{"compound": "rock-salt cadmium selenide", "method": "B3LYP", "volume of the unit cell (8 atoms) [Å³]": 194.2, "volume per atom [Å³]": 24.28}
{"compound": "monoclinic Sn₄S₄Se₃Te", "space_group": "Pm, monoclinic", "method": "rev-vdW-DF2", "cell volume V [Å³]": 305.0, "number of formula units Z": 1}